The (010) surface of HfZr3N2 (Amm2) (3.8 Å film) was studied in HSEsol, where its density of states within about 0.2 eV of the Fermi level equals 0.650 states/eV per atom. Within r2SCAN+SOC, SrAlGa$_{4}$ (P6/mmm, #191) (remark: doubtful) is found to have a density of states within about 0.2 eV of the Fermi level of 0.322 states/eV per atom. PtZrSe$_{3}$Te (Pm, #6) (lattice fixed to that of HfZrSe$_{3}$Te) was studied in rev-vdW-DF2, where its density of states within about 0.2 eV of the Fermi level equals 0.266 states/eV per atom. Within LDA (VWN), HfSe$_{2}$ (P6$_{3}$/mmc, #194) is found to have a density of states within about 0.2 eV of the Fermi level of 0.200 states/eV per atom. TiTaIrNi$_{5}$ (Pmm2, #25) was studied in SCAN (remark: doubtful), where its density of states within about 0.2 eV of the Fermi level equals 0.297 states/eV per atom. Within DFT (LDA), ZrTe$_{2}$ (P6$_{3}$mc, #186) is found to have a density of states within about 0.2 eV of the Fermi level of 0.369 states/eV per atom. EuPtAl$_{2}$ (R3m, #160) was studied in HSE12s (remark: doubtful), where its density of states within about 0.2 eV of the Fermi level equals 0.390 states/eV per atom. P$_{2}$Te (P2$_{1}$/m, #11) was studied in r2SCAN+D3(BJ), where its density of states within about 0.2 eV of the Fermi level equals 0.040 states/eV per atom.